In2Al3GaAs4P2 in Cm by HSE -> calculated minimum direct band gap 1.391 eV
Im-3m Ta(110) on P41212 SiO2(100) by r2SCAN+rVV10 with HSE06 band edges (remark: this method failed a lab check: a barrier's change between two metals on one substrate) -> n-SBH 2.75 eV, p-SBH 4.81 eV
NaMgVCl6 in No. 163 by r2SCAN + spin-orbit coupling -> vanadium orbital moment m_orb for S ∥ c -0.020 μB, orbital moment μ_L of V with magnetisation parallel to [1 −1 0] -0.037 μB
SrCu2Ga3 in Cmcm by r²SCAN -> abs(C_Q) for Cu 9.75 MHz, highest pure quadrupole resonance frequency of copper 5.24 MHz
Li5TaO5 in C2/m, Ta on Li's site, site 4i at 0.29 0 0.15, in the growth that favours it most by r2SCAN with HSE06 band edges (remark: further charges may be stable) -> formation energy in the -2 charge state with the Fermi level at the valence band maximum 14.06 eV
CaZn2Sb2 in No. 164, Li at the Ca position by r2SCAN+rVV10 with HSE06 band edges -> ε(0/−1) − E_v 0.01 eV, E_c − ε(0/−1) 0.49 eV
Sr2GeO4 in No. 14, temperature: 300 by Boltzmann equation in PET-MAD, on a structure that the potential relaxed and DFT didn't -> average phonon thermal conductivity at 300 K from Boltzmann transport with an ML potential 2.01 W/(m K), lattice thermal conductivity (LTC) along the highest-LTC direction, MLFF-based BTE, 300 K 2.56 W/(m K), min. principal κ_L (300 K, BTE, MLIP) 1.58 W/(m K), max-to-min anisotropy ratio of the phonon thermal conductivity at 300 K from BTE calculations with a machine-learned force field 1.62, average lattice thermal conductivity without isotope scattering at 300 K from the Boltzmann transport equation with a machine-learned interatomic potential 2.02 W/(m K), MLIP-BTE average phonon linewidth normalized by frequency at 300 K 3.20 %
BaPt3Ge2 in C2/m by r²SCAN -> ρλ figure of merit along the worst transport axis 53.8 ×10⁻¹⁶ Ω m²
LaYMgGa in No. 216 by r²SCAN -> minimum La–Ga interatomic distance 3.26 Å, minimum Y–Mg interatomic distance 3.26 Å
Cu2PdF8 in No. 12 by r2SCAN+rVV10 -> electron effective mass in a direction tilted 16 degrees from the a axis 3.1 m_e, electron mass parallel to the b-axis 6.5 m_e, electron m* at 16° relative to the a–b plane normal 14 m_e
Pb(111) on Si-ended La2SiO5(010) (X1 oxyorthosilicate structure) by r2SCAN+rVV10 with HSE06 band edges -> n-SBH 2.22 eV
Ag2InAlTe4 in No. 82, p-type conduction by r2SCAN + spin-orbit coupling (remark: The undoped crystal's own electrons and holes change the coefficient by 10 μV/K or more up to 10¹⁸ per cm³ at 900 K, and the second set's often at heavier doping and lower temperature too. Those values hang on the gap, and on giving electrons and holes the same relaxation time. r2SCAN usually makes a gap too narrow. HSE06 gives these bands a gap of 1.32 eV) -> S at carrier concentration 1e+18 cm⁻³ and T = 900 K 616 μV/K, S at carrier concentration 1e+19 cm⁻³ and T = 900 K 444 μV/K, S at carrier concentration 1e+20 cm⁻³ and T = 900 K 255 μV/K, S at carrier concentration 1e+21 cm⁻³ and T = 900 K 102 μV/K
ordered ZnTe0.5Se0.5(110) in No. 115 by r2SCAN+rVV10 -> surface energy γ 0.59 J m-2
Sr2CrN3 in P-1, P on N's site, site 2i at 0.13 0.35 0.74 by r2SCAN with HSE06 band edges -> number of unpaired electrons in the 0 charge state 0.00, number of unpaired electrons in the -1 charge state 1
Be2Ge2As3P in No. 5 by r2SCAN + spin-orbit coupling (remark: The undoped crystal's own electrons and holes change the coefficient by 10 μV/K or more up to 10¹⁸ per cm³ at 900 K, and the second set's often at heavier doping and lower temperature too. Those values hang on the gap, and on giving electrons and holes the same relaxation time. r2SCAN usually makes a gap too narrow. HSE06 gives these bands a gap of 1.24 eV) -> undoped thermopower S at 600 K with relaxation time inversely proportional to the DOS 87 μV/K, undoped thermopower S at 900 K with relaxation time inversely proportional to the DOS 31 μV/K
WO3 in No. 62 by r²SCAN -> mean ε_∞ 7.94 [experiment: WO3 (P21/c): electronic permittivity 5 (300 K)]
K3GdI6 in No. 5 by r2SCAN+rVV10 -> opposite-spin valence band edge below the VBM 0.07 eV, absolute difference between majority- and minority-spin CBM energies 0.89 eV
AgAlSiSe4 in No. 82, Se antisite on the Al site, in the growth that favours it most by r2SCAN+rVV10 with HSE06 band edges (remark: further charges may be stable) -> ΔH_f (E_F = E_VBM + E_g/2) 1.25 eV
TiNb2(30-1) in No. 11 by r2SCAN+rVV10 -> surface energy γ 2.59 J m-2
Ca3GeSe2S2 in No. 9 by r2SCAN+rVV10 -> heat of formation -1.85 eV atom⁻¹
ZnSe0.875S0.125/AlP0.625As0.375 heterojunction grown on Zn0.3125Mg0.6875S(110) by HSE06 + spin-orbit coupling -> valence band offset of the first layer with respect to the second layer -0.239 eV, calculated band gap of the first layer 2.417 eV, calculated band gap of the second layer 2.068 eV
Ag2ZnSiTe4 in No. 121, at 300 K by r2SCAN+rVV10 -> phonon thermal conductivity along the a axis 1.4 W/(m K), phonon thermal conductivity along b 1.4 W/(m K), lattice thermal conductivity κ_l in the c direction 0.90 W/(m K)
diamond cubic Si, Cr interstitial, in the growth that favours it most by r2SCAN with HSE06 band edges -> formation energy in the +3 charge state with the Fermi level at the valence band maximum 2.74 eV, formation energy in the +2 charge state with the Fermi level at the valence band maximum 2.14 eV, formation energy in the +1 charge state with the Fermi level at the valence band maximum 1.80 eV, formation energy in the 0 charge state with the Fermi level at the valence band maximum 2.81 eV, formation energy in the -1 charge state with the Fermi level at the valence band maximum 4.08 eV, formation energy in the -2 charge state with the Fermi level at the valence band maximum 5.93 eV
BaCuTeF(100) in No. 129, top layer BaCuTeF, then BaCuTeF by r²SCAN -> surface relaxation Δz of the outer Ba atoms (relative to the slab center, outward positive) -0.12 Å, surface relaxation Δz of the outer Cu atoms (relative to the slab center, outward positive) -0.70 Å, surface relaxation Δz of the outer Te atoms (relative to the slab center, outward positive) 0.24 Å, surface relaxation Δz of the outer F atoms (relative to the slab center, outward positive) 0.04 Å
W2Cr3Mo in Amm2 by r²SCAN -> a-axis length 4.261 Å, cell length b 4.263 Å, unit cell dimension c 9.044 Å, crystal density 12.53 g/cm^3, ⟨d_NN⟩ 2.581 Å
Sr3SeO6 in No. 14 by r²SCAN -> first-order pressure coefficient of the electronic gap 48.4 meV/GPa, calculated band gap volume deformation potential -5.76 eV, calculated direct band gap deformation potential ∂E_g,dir/∂ln V -5.53 eV, bulk modulus under hydrostatic loading 119 GPa
Li10SiP2Se12 in No. 105, +1% uniaxial strain along [100] by PET-OMat-S (machine-learned potential) -> mean atomic volume 22.9 A^3/atom
Rb4PbBr6 in R-3c by r2SCAN+rVV10 -> energy above hull (E_hull) 0.0 meV/atom, atomization energy per atom 3.14 eV atom⁻¹, crystal density 4.15 g/cm^3, formation energy E_f calculated with spin–orbit coupling (SOC) -1.725 eV atom⁻¹
hexagonal GeO2, Ge vacancy adjacent to P at the Ge position by HSE (remark: the host may rearrange around P_Ge–v_Ge(0); P_Ge–v_Ge can rearrange into a lower defect; v_Ge can rearrange into a lower defect) -> binding energy of the complex (neutral defects, > 0 is attractive) 3.80 eV
K8SnSb4 in Fd-3m by r2SCAN+rVV10 -> rms vibrational amplitude of potassium along a single axis at T = 0 K 0.069 Å, rms vibrational amplitude of tin along a single axis at T = 0 K 0.041 Å, rms vibrational amplitude of antimony along a single axis at T = 0 K 0.045 Å
fluorite CdF2 in Fm-3m by r²SCAN -> maximum phonon frequency 407 cm-1, highest Γ-point LO phonon wavenumber 388 cm-1, phonon band centre 225 cm-1, Debye temperature from the first moment of the phonon density of states 432 K, largest phonon band gap 0 cm-1, zero-point vibrational energy 41.8 meV/atom [experiment: zone-centre LO phonon 380 cm⁻¹ (fluorite, 298 K), Debye temperature 322.7 K (fluorite, 295 K, from elastic constants, Hill average of single-crystal constants, ultrasonic pulse)]
Cu4SbP10 in No. 160 by r²SCAN -> interband part of Im ε(ω) at a photon energy of 3 eV 15, interband part of Im ε(ω) at a photon energy of 5 eV 11